Computed values

crystal  space group  measured  functional  result
CsGaHP₃O₁₀  P2/c, no. 13  -  r2SCAN shifted to the HSE06 gap  refractive index at long wavelengths 1.55; electronic permittivity 2.41; refractive index at 589 nm 1.56; birefringence at long wavelengths 0.024; birefringence at 589 nm 0.025; Abbe number 81
Na₃CeF₇  Cm, no. 8  -  r2SCAN shifted to the HSE06 gap  refractive index at long wavelengths 1.46; electronic permittivity 2.14; refractive index at 589 nm 1.48; birefringence at long wavelengths 0.029; birefringence at 589 nm 0.031; Abbe number 36
Ra2NF  R-3m  -  r2SCAN+rVV10 shifted to the HSE06 gap  refractive index at long wavelengths 2.26; electronic permittivity 5.10; refractive index at 589 nm 2.50; birefringence at long wavelengths 0.001; birefringence at 589 nm 0.077; onset of direct absorption at 1 per μm 2.02 eV
Ce3CdAlS7  P63  -  r2SCAN shifted to the HSE06 gap  refractive index at long wavelengths 2.28; electronic permittivity 5.20; refractive index at 589 nm 2.35; birefringence at long wavelengths 0.006; birefringence at 589 nm 0.006; Abbe number 26
Cs₂SrPuO₆  Fm3̄m, no. 225  -  r2SCAN shifted to the HSE06 gap  refractive index at long wavelengths 2.04; electronic permittivity 4.16; refractive index at 589 nm 2.14; onset of direct absorption at 1 per μm 2.77 eV; computed onset above band gap 0.30 eV; onset of direct absorption at 10 per μm 3.58 eV
Rb₃Ca₂CdF₉  P3̄m1, no. 164  -  r2SCAN shifted to the HSE06 gap  refractive index at long wavelengths 1.45; electronic permittivity 2.11; refractive index at 589 nm 1.46; birefringence at long wavelengths 0.000; birefringence at 589 nm 0.000; Abbe number 94
SrAu₂(SO₄)₄  Fddd, no. 70  -  r2SCAN shifted to the HSE06 gap  refractive index at long wavelengths 1.76; electronic permittivity 3.11; refractive index at 589 nm 1.83; birefringence at long wavelengths 0.256; birefringence at 589 nm 0.319; Abbe number 15
Lu₂CuB₄O₁₀  P2₁/c, no. 14  -  r2SCAN shifted to the HSE06 gap  refractive index at long wavelengths 1.82; electronic permittivity 3.30; refractive index at 589 nm 1.83; birefringence at long wavelengths 0.054; birefringence at 589 nm 0.060; Abbe number 62
FrCuS  Cmcm, no. 63  -  r2SCAN+rVV10 shifted to the HSE06 gap  refractive index at long wavelengths 2.04; electronic permittivity 4.15; refractive index at 589 nm 2.18; birefringence at long wavelengths 0.327; birefringence at 589 nm 0.545; onset of direct absorption at 1 per μm 2.60 eV
CeMo2O8  P-3m1  -  r2SCAN+rVV10 shifted to the HSE06 gap  refractive index at long wavelengths 2.14; electronic permittivity 4.57; refractive index at 589 nm 2.22; birefringence at long wavelengths 0.045; birefringence at 589 nm 0.059; Abbe number 17
RaCa₄Te₅  C2/m, no. 12  -  r2SCAN shifted to the HSE06 gap + spin-orbit coupling  refractive index at long wavelengths 2.41; electronic permittivity 5.82; refractive index at 589 nm 2.61; birefringence at long wavelengths 0.010; birefringence at 589 nm 0.019; onset of direct absorption at 1 per μm 2.81 eV
PrGdV2O8  I-4m2  -  r2SCAN shifted to the HSE06 gap  refractive index at long wavelengths 2.02; electronic permittivity 4.09; refractive index at 589 nm 2.07; birefringence at long wavelengths 0.161; birefringence at 589 nm 0.175; Abbe number 28
C12H22F3OP  Cc  -  r2SCAN+rVV10 shifted to the HSE06 gap  refractive index at long wavelengths 1.61; electronic permittivity 2.58; refractive index at 589 nm 1.63; birefringence at long wavelengths 0.076; birefringence at 589 nm 0.093; Abbe number 42
NaLi₂Bi₃S₆  C2/m, no. 12  -  r2SCAN shifted to the HSE06 gap + spin-orbit coupling  refractive index at long wavelengths 3.14; electronic permittivity 9.89; refractive index at 589 nm 3.88; birefringence at long wavelengths 0.230; birefringence at 589 nm 0.612; onset of direct absorption at 1 per μm 1.53 eV
Ag₂HfF₇  C2/c, no. 15  -  r2SCAN shifted to the HSE06 gap  refractive index at long wavelengths 2.67; electronic permittivity 7.11; refractive index at 589 nm 1.44; birefringence at long wavelengths 2.090; birefringence at 589 nm 0.842; onset of direct absorption at 1 per μm 0.93 eV
LiLaSbH  P4/nmm, no. 129  -  r2SCAN shifted to the HSE06 gap  refractive index at long wavelengths 3.70; electronic permittivity 13.7; refractive index at 589 nm 4.28; birefringence at long wavelengths 0.150; birefringence at 589 nm 0.657; onset of direct absorption at 1 per μm 1.12 eV
Cs₂CuCl₃  C2/c, no. 15  -  r2SCAN+rVV10 shifted to the HSE06 gap  refractive index at long wavelengths 1.69; electronic permittivity 2.85; refractive index at 589 nm 1.71; birefringence at long wavelengths 0.047; birefringence at 589 nm 0.051; Abbe number 41
Eu(BF₄)₂  C2/m, no. 12  -  r2SCAN shifted to the HSE06 gap  refractive index at long wavelengths 1.43; electronic permittivity 2.04; refractive index at 589 nm 1.44; birefringence at long wavelengths 0.006; birefringence at 589 nm 0.005; Abbe number 78
berthierite (FeSb₂S₄)  -  -  r2SCAN shifted to the HSE06 gap  refractive index at long wavelengths 3.10; electronic permittivity 9.63; refractive index at 589 nm 3.54; birefringence at long wavelengths 0.322; birefringence at 589 nm 0.383; onset of direct absorption at 1 per μm 1.85 eV
Fr2NaFeF6  Fm-3m  -  r2SCAN+U shifted to the HSE06 gap  refractive index at long wavelengths 1.58; electronic permittivity 2.48; refractive index at 589 nm 1.59; Abbe number 61; onset of direct absorption at 1 per μm 5.87 eV; computed onset above band gap 0.54 eV
K3PaSn2O6  P-3m1  -  r2SCAN shifted to the HSE06 gap  refractive index at long wavelengths 1.97; electronic permittivity 3.89; refractive index at 589 nm 2.05; birefringence at long wavelengths 0.092; birefringence at 589 nm 0.127; Abbe number 17
HgH₂S  C2/m, no. 12  -  r2SCAN+rVV10 shifted to the HSE06 gap  refractive index at long wavelengths 2.48; electronic permittivity 6.14; refractive index at 589 nm 2.98; birefringence at long wavelengths 0.371; birefringence at 589 nm 0.875; onset of direct absorption at 1 per μm 2.51 eV
V₂O₅  C2/m, no. 12  V2O5 (Pmmn): refractive index = 2.42, electronic permittivity = 4  r2SCAN+rVV10 shifted to the HSE06 gap  refractive index at long wavelengths 2.27; electronic permittivity 5.17; refractive index at 589 nm 2.38; birefringence at long wavelengths 0.163; birefringence at 589 nm 0.169; Abbe number 15
Rb₂KIrF₆  C2/m, no. 12  -  r2SCAN shifted to the HSE06 gap  refractive index at long wavelengths 1.51; electronic permittivity 2.27; refractive index at 589 nm 1.52; birefringence at long wavelengths 0.003; birefringence at 589 nm 0.003; Abbe number 80